Calculated properties

* KCrSnS4 (Pm): r²SCAN unit cell volume (7 atoms) 172.5 Å³, volume per atom 24.64 Å³
* MoP (P-6m2): PET-OMat-S (machine-learned potential) unit cell volume (Z = 1) 28.98 Å³, volume per atom 14.49 Å³
* Ho5CoPb3 (P6_3/mcm): PBE unit cell volume (18 atoms) 481.3 Å³
* BeCu2SnSe4 (Ama2): PET-OMat-S (machine-learned potential) unit cell volume (Z = 4) 710.7 Å³